Calculated properties

| compound | space group | theory | formation energy [eV/atom] |
|---|---|---|---|
| ScTaNi2P2 | Pmn21 | r²SCAN | -1.0 |